Computed values

- spinel MgRh2O4 [Fd-3m], at 600 K: r2SCAN frequency ω at which the normalized cumulative κL reaches 50% 81 1/cm, frequency ω at which the normalized cumulative κL reaches 90% 187 1/cm
- tetragonal ZrTi2AuN [P4/mmm]: r2SCAN mean-field ordering temperature 185 K, magnon energy bandwidth 243 meV
- La4InSnO [Cmcm]: r2SCAN net spin moment μS from a spin-orbit calculation 0.36 μB per formula unit
- orthorhombic Cu2O [Cmcm]: r2SCAN+SOC (remark: The undoped crystal's own electrons and holes change the coefficient by 10 μV/K or more up to 10¹⁸ per cm³ at 600 K and up to 10¹⁹ at 900 K, and the second set's often at heavier doping and lower temperature too. Those values, of which some even have their sign reversed, hang on the gap, and on giving electrons and holes the same relaxation time. r2SCAN usually makes a gap too narrow. HSE06 gives these bands a gap of 1.89 eV) thermoelectric power of the undoped crystal at 600 K -54 uV/K, thermoelectric power of the undoped crystal at 900 K -71 uV/K
- rhombohedral K4CdAs2 [R-3m], hole transport: HSE06+SOC absolute Seebeck coefficient S(T = 900 K) at doping level N = 1e+18 cm⁻³ 691 uV/K, absolute Seebeck coefficient S(T = 900 K) at doping level N = 1e+19 cm⁻³ 603 uV/K, absolute Seebeck coefficient S(T = 900 K) at doping level N = 1e+20 cm⁻³ 406 uV/K, absolute Seebeck coefficient S(T = 900 K) at doping level N = 1e+21 cm⁻³ 204 uV/K
- orthorhombic GeS [Pmma]: r2SCAN+rVV10 position of the reflectivity dip 560 nm, R at the reflectance dip 20 %
- cubic Ba2SrIrS6 [Fm-3m]: r2SCAN (remark: doubtful: a missing or small moment may come from starting with too little spin, or none) DOS near EF (about ±0.2 eV) 1.349 states/eV per atom
- orthorhombic SrPbO2 [Pmmn]: MACE-MPA-0 (machine-learned potential) (remark: doubtful: it relaxed to a cell whose proportions differ from the given one's by over 8%) volume per atom 23 Å³ per atom
- orthorhombic Mn2Co3RuSn2 [Fmmm]: r2SCAN mean bond length at the Ru site for 14-fold coordination 2.800 Å
- Cu2MnCl4 [Cmmm]: HSE06 calculated energy band gap 3.3 eV
- hexagonal CsTmS2 [P6_3/mmc]: r2SCAN+rVV10 and r2SCAN average LO phonon energy 34 meV
- tetragonal BaPdTe [I4_1md], electron carriers: r2SCAN+SOC (remark: The undoped crystal's own electrons and holes change the coefficient by 10 μV/K or more up to 10¹⁸ per cm³ at 600 K and up to 10¹⁹ at 900 K, and the second set's often at heavier doping and lower temperature too. Those values, of which some even have their sign reversed, hang on the gap, and on giving electrons and holes the same relaxation time. r2SCAN usually makes a gap too narrow. HSE06 gives these bands a gap of 1.08 eV) peak relaxation-time-normalized power factor at 300 K 29 ×10¹⁰ W/(m K² s), peak relaxation-time-normalized power factor at 600 K 63 ×10¹⁰ W/(m K² s), peak relaxation-time-normalized power factor at 900 K 84 ×10¹⁰ W/(m K² s)
- monoclinic Ni4PdN [C2/c]: r2SCAN mean Bader charge on nickel atoms 0.36 e, mean Bader charge on palladium atoms -0.32 e, mean Bader charge on nitrogen atoms -1.13 e
- CsCaN3O6 [R3]: r2SCAN enthalpy of formation -1.1 eV/atom
- tetragonal YbPd5Al2 [I4/mmm]: r2SCAN Yb 5d partial density of states at the Fermi level per eV per Yb atom 0.46, Yb 4f partial density of states at the Fermi level per eV per Yb atom 3.87, Pd 4d partial density of states at the Fermi level per eV per Pd atom 0.22, Al 3p partial density of states at the Fermi level per eV per Al atom 0.40
- rhombohedral CsAuF6 [R-3], (11-20) surface, F termination above F and F: r2SCAN occupied surface-state level above the bulk VBM 0.11 eV, mean tensile surface stress (τ11 + τ22)/2 0.1 N/m